First-principles data

compound & space group & case & method & remark & total energy minus that of the P2/m configuration in which 46% of pairs are unlike [meV/atom] \\
\hline
Y₄SnPTe₂ & Imma, no. 74 & C2/m atomic arrangement with 62% mixed pairs & r²SCAN+SOC & doubtful: it includes the strain energy of another functional's geometry & 74.42 \\